Computed values

crystal & symmetry & case & theory & cell volume per atom [A^3/atom] \\
\hline
SrLaGa$_{3}$ & #63 & - & r²SCAN+rVV10 & 26.2 \\
Sr$_{2}$AuAsO$_{6}$ & #12 & - & DFT-r2SCAN & 13.2 \\
V$_{3}$C$_{2}$N & #71 & biaxially strained by +0.5% in the (001) plane & HISS & 8.5 \\
ordered K$_{0.75}$Rb$_{0.25}$Cl & #65 & - & DFT-PBEsol & 31.6 \\